Computed values

formula	space group	method	remark	result
Ga2ZnEu	Cmcm	GGA-PBEsol	another spin order may be lower	magnetic moment per formula unit 6.99 μB
AlIn3Sc12	P4/mmm	r²SCAN	-	total moment μ_tot 7.46 μB per formula unit
Ni3Co2Fe5	P4/mmm	rev-vdW-DF2	another spin order may be lower	magnetic moment 17.80 μB/formula unit
NbSiP	P4/nmm	r²SCAN	-	magnetic moment 0.00 μB per formula unit
Ga26PbN27	Fm-3m	r²SCANh	-	total magnetic moment per formula unit 0.00 μB
Li6ZnGe2	P3m1	r²SCAN	-	total spin moment 0.00 μB per formula unit
bartelkeite (PbFeGe3O7(OH)2·H2O)	-	r²SCAN+U	-	total magnetic moment 0.00 μB per formula unit
MnRh2Ga4	P4/mmm	GGA-PBEsol	-	magnetic moment 0.00 μB/formula unit
K3NbTeS3	Pm	r²SCAN+rVV10	-	magnetic moment 0.00 μB/formula unit
GdScTe2	R-3m	GGA-PBEsol	another spin order may be lower	magnetic moment per formula unit 6.75 μB
VHgLiO4	Imma	r²SCAN+U	-	total magnetic moment 0.00 μB per formula unit
CoPt2Ni4	R3m	r²SCAN+rVV10	another spin order may be lower	net moment per formula unit 5.77 μB
FeCsS2	Immm	GGA-PBE	-	net moment 0.00 μB/formula unit
IrNiMnScY	P2_1/c	r²SCAN	-	magnetic moment per formula unit 0.00 μB
Ga2BaH2	P-3m1	r²SCAN+rVV10	-	magnetic moment 0.00 μB/formula unit
Cr2Ag2O7	P-1	r²SCAN	-	magnetic moment per formula unit 0.00 μB
SnF3	Fm-3m	r²SCAN	-	magnetic moment 0.00 μB/formula unit
O3-NaCrO2	R-3m	r²SCAN+U	-	magnetic moment 0.00 μB per formula unit
PtCo2Fe	P4mm	MVS	another spin order may be lower	total moment μ_tot 7.14 μB per formula unit
AgNi3Fe2O10B2	Pbam	r²SCAN+U	-	M_tot per f.u. 5.00 μ_B
Cs2InCrBr6	Fm-3m	HSE	not the ground state	magnetic moment per formula unit 3.0 μB
Ga2Li2TeSe3	C2	r²SCAN+rVV10	-	magnetic moment 0.00 μB per formula unit
PdBa2GeSi2	P2_1	r²SCAN+rVV10	-	M_tot per f.u. 0.00 μ_B
WVSr2O6	Fm-3m	PBEsol+SOC	not the ground state	total magnetic moment 0.80 μB per formula unit
TcAlGa6Si8O28	P1	r²SCAN	the magnetic order is undecided	total spin moment per formula unit 4.00 μB
AuLuTe2	P-3m1	r²SCAN+rVV10	-	total magnetic moment 0.00 μB/formula unit
CrLiTl2H6	P-3m1	LDA	another spin order may be lower	net moment per formula unit 3.0 μB
Fe4GaS8	F-43m	r²SCAN	-	magnetic moment 7.00 μB/formula unit
FeRh4	R-3m	r²SCAN	another spin order may be lower	total magnetic moment per formula unit 3.24 μB
Tl2YScTe4	R-3m	r²SCAN+rVV10	-	total spin moment per formula unit 0.00 μB
NiUO4	Imma	r²SCAN+U	-	total spin moment per formula unit 0.00 μB
SnHgTl2S4	I-42m	r²SCAN+rVV10	-	net moment per formula unit 0.00 μB